NbWHf2Te8 [Pmm2]; PET-OMat-S (machine-learned potential) (remark: doubtful: it includes the strain energy of another functional's geometry); energy of formation -0.45 eV/atom
InZnCa2 [Fm-3m]; r2SCAN meta-GGA; reflectance (450 nm) 61 %; reflectance (550 nm) 50 %; reflectance (633 nm) 54 %; reflectance (650 nm) 55 %
SiO2 (001) [I-42d]/GaAs (100) [F-43m] heterostructure; r²SCAN+rVV10 with HSE06 band edges; valence offset (film less substrate) -3.99 eV; conduction offset (film less substrate) 2.53 eV
NbSe2Br2 [C2/m]; r²SCAN+rVV10; shear modulus 16.0 GPa; Young's modulus 40.2 GPa; Poisson ratio 0.26; density 5.30 g/cm³; hydrostatic bulk modulus 22.0 GPa; universal anisotropy index 4.3
Zn4TeSe3 [R3m]; r²SCAN and r²SCAN+rVV10; electronic permittivity 6.83; ionic permittivity 2.93; refractive index 2.61; birefringence 0.006; reflectance below the gap 0.199; electronic polarisability 30.0 Å³ per formula unit
Ti2MnTe6 [P-3m1]; r²SCAN+rVV10; resistivity times mean free path along worst axis 90.0 ×10⁻¹⁶ Ω m²; spin polarisation of current 28 %
Ca2Zn3Ge [Pmc21]; r2SCAN meta-GGA; interband ε2 (3 eV) 12; interband ε2 (5 eV) 5.2
C24H18N6 [P-1], at 1 GPa; HSE06+D3; computed band gap 0.58 eV
C20H10Cl2N2O2 [P-1]; r²SCAN+rVV10; electron density of states mass 2.7 m_e; effective density of conduction states at 300 K 1.1e+20 per cm³; distance to the next conduction band 0.97 eV; hole mass 7.9 m_e; hole density of states mass 7.8 m_e; effective density of valence states at 300 K 5.4e+20 per cm³
AuCuTi2 [P4mm]; r2SCAN meta-GGA; wavelength (dip in reflectance) 440 nm; reflectance (dip in reflectance) 46 %
NbCu2KSe4 [Ama2]; r²SCAN+rVV10 shifted to the HSE06 gap; computed onset above band gap 0.23 eV; onset of direct absorption at 10 per μm 2.79 eV; direct absorption at 589 nm 0.00 per μm; efficiency of an ideal solar cell 0.5 μm thick by direct absorption 12.8 %
AlPt12Sc3 [P4/mmm]; r2SCAN meta-GGA; field gradient Vzz (Al) -0.20 ×10²¹ V/m²; field gradient's asymmetry (Al) 0.00; quadrupole coupling size (Al) 0.711 MHz; highest NQR line (Al) 0.213 MHz
MgNa2SiO4 [Pc], at 600 K; r2SCAN meta-GGA; median free path (heat carriers) 20 nm; median speed (heat carriers) 3.7 km/s; median lifetime (heat carriers) 4.6 ps
InPtCu2 [I4/mmm]; DFT (PBEsol); resistivity times mean free path, ρλ (in the basal plane) 8.282 10⁻¹⁶ Ω m²; resistivity times mean free path, ρλ (along c) 7.283 10⁻¹⁶ Ω m²; Poisson's ratio (Hill average) 0.380; longitudinal speed of sound in a polycrystal 4.175 km/s; transverse speed of sound in a polycrystal 1.836 km/s; elastic Debye temperature 253.5 K
Au6In [R-3]; r2SCAN meta-GGA; field gradient Vzz (In) -0.70 ×10²¹ V/m²; field gradient's asymmetry (In) 0.00; quadrupole coupling size (In) 13.1 MHz; highest NQR line (In) 2.19 MHz
NpLa2CaN4 [Fmm2]; r2SCAN meta-GGA; magnetisation 0.25 T